Within r²SCAN, Ti2CoAl3 (P63/mmc) is found to have a volume of the unit cell of 176.9 Å³ and a number of atoms in the cell of 12. Within r²SCAN+rVV10, Na2O2 (Immm) is found to have a unit cell volume of 101.8 Å³, a number of atoms in the cell of 8 and a volume per atom of 12.73 Å³. InBi2Te4 (R-3m) was studied in r²SCAN+rVV10, where its unit cell volume (hexagonal axes, Z = 3) equals 699.1 Å³. Mo3W5 (R32) was studied in MACE-MPA-0 (machine-learned potential), where its cell volume V (hexagonal axes) equals 386.6 Å³ and its number of formula units Z equals 3. gamma''-NbNi3 (I4/mmm) was studied in PBEsol, where its unit-cell volume equals 95.32 Å³ and its number of atoms in the cell equals 8. Within r²SCAN, ZrHfCa2O6 (P2_1/c) is found to have a unit cell volume of 255.6 Å³, a number of atoms in the cell of 20 and a volume per atom of 12.78 Å³. Within r²SCAN, Bi2Zr3Te (Cmcm) is found to have a cell volume V (Z = 4) of 594.5 Å³ and a volume per atom of 24.77 Å³. Within MACE-MPA-0 (machine-learned potential), CuIrSr2C (P4/mmm) is found to have a conventional cell volume of 117.8 Å³ and a number of formula units Z of 1. Within SG4, Pb3Cd5S7Te (Cm) is found to have a cell volume V of 857.8 Å³ and a number of atoms in the cell of 32. FeAlV2O8 (C2/m) was studied in r²SCAN+U, where its volume of the unit cell (24 atoms) equals 272.2 Å³. A15 SnNb3 (Pm-3n) was studied in HISS, where its volume of the unit cell (Z = 2) equals 147.2 Å³. Within PET-OMat-S (machine-learned potential), ScAgS2 (P3m1) is found to have a unit cell volume (Z = 1) of 84.58 Å³. CdPb2H6 (I4/mmm) was studied in PBEsol, where its unit cell volume (Z = 2) equals 216.0 Å³. defect chalcopyrite SnHg2Se4 was studied in HSE06, where its unit cell volume equals 409.5 Å³, its number of atoms in the cell equals 14 and its volume per atom equals 29.25 Å³. Within PET-MAD-S 1.6+D3(BJ) (machine-learned potential), ordered Ga0.8Al0.2Sb (I-4) is found to have a conventional cell volume (20 atoms) of 571.0 Å³ and a volume per atom of 28.55 Å³. Within r²SCAN+SOC, GaInPSb (I212121) is found to have a volume of the unit cell of 433.3 Å³ and a number of atoms in the cell of 16.